anduoite (RuAs₂), (100)-plane biaxial strain: -1.5%
functional: HSE06@PBE
remark: doubtful: the step to a band edge, which was taken from another method's bands, may not hold here
calculated energy gap: 0.92 eV
measured: unstrained RuAs2 (Pnnm): optical gap = 0.8 eV (300 K, direct, approximate)

tantalum chloride TaCl₄ (C2/m)
functional: r²SCAN+rVV10
interchain binding energy: 137 meV/Å

Cu5Ni2O8 (Immm)
functional: r2SCAN
density: 5.28 g/cm3
formation energy ΔEcp relative to the most competing phases: 102 meV/atom
cohesive energy per atom: 4.20 eV/atom
DOS at the Fermi level: 0.27 per eV per atom

nickel gallium silicide Ni₂GaSi (Fm3̄m), spin-paired calculation
functional: r2SCAN
density: 7.86 g/cm3
cohesive energy per atom: 4.53 eV/atom
DOS at the Fermi level: 0.29 per eV per atom

thortveitite-type In₂Si₂O₇
functional: r2SCAN
phonon frequency ω of the strongest Raman-active mode with ω > 50 cm⁻¹: 177 cm^-1
scattering efficiency S of the strongest band at Raman shifts above 50 cm⁻¹: 15.3 10⁻⁹ per cm and steradian
total Raman efficiency S_tot for shifts above 50 cm⁻¹ without LO lines: 69.8 10⁻⁹ per cm and steradian
integrated intensity of the dominant Raman line normalised to the sum over all lines above 50 cm⁻¹ (LO lines excluded): 22 %

A15 Ta3Au (Pm-3n)
functional: r2SCAN
lowest zone-center optical phonon frequency (negative if imaginary): 78.45 cm^-1

VCl4 (P2/c)
functional: r²SCAN+U+rVV10
atomic volume: 23.6 Å³/atom

KTl2NbTe4 (I-42m)
functional: r²SCAN+rVV10
density: 6.05 g/cm3
formation energy ΔEcp relative to the most competing phases: 21 meV/atom
cohesive energy per atom: 3.38 eV/atom

H|Si4|Cl at −0.2% strain with 16.5×10¹² holes per cm²
functional: Quantum ESPRESSO (PBE, charged gate)
gate bias voltage: -1.40 V
capacitive equivalent oxide thickness (CET): 1.77 nm

barium gallium hydride BaGa₂H₂ (P3̄m1)
functional: PBEsol
remark: without LO-TO splitting
highest phonon wavenumber at q = 0 (without LO–TO splitting): 1403 cm^-1

Lu-In compound Lu₃In (Pm3̄m)
functional: r2SCAN
fraction of incident solar radiation absorbed by a flat surface: 39 %
−Re(ε)/Im(ε) at a wavelength of 532 nm: 0.73
reflectivity at 532 nm: 61 %
visible light transmittance of a film 10 nm thick: 32 %
polarization-dependent reflectance difference (532 nm): 0 points

CaBGeH (P3m1)
functional: PET-OMAD-S (machine-learned potential)
remark: without LO-TO splitting
highest phonon wavenumber at q = 0 (without LO–TO splitting): 2022 cm^-1

cubic ZnLiSb
functional: HSE06
calculated minimum direct energy gap: 1.57 eV

vacancy-ordered double perovskite SnRb₂Cl₆, at a pressure of 0.5 GPa
functional: r2SCAN
lattice parameter a: 10.05 angstrom
density: 3.284 g/cm3
average nearest-neighbor distance: 2.690 angstrom
shortest Rb–X distance (X in the first shell): 3.555 angstrom
longest center-to-vertex distance in the Rb coordination polyhedron: 3.555 angstrom
volume change: -2.992 %
measured: SnRb2Cl6 (K2PtCl6 type (J11), Fm-3m) at ambient pressure: a = 10.12 Å

Pb2SeTe (P4mm), -1% uniaxial strain along [001]
functional: r2SCAN
remark: without LO-TO splitting
highest phonon wavenumber at q = 0 (without LO–TO splitting): 101 cm^-1

rubidium iridium arsenide RbIrAs (P4/nmm)
functional: anisotropic Eliashberg theory in PBEsol
Tc (aniso. Eliashberg): 0.3 K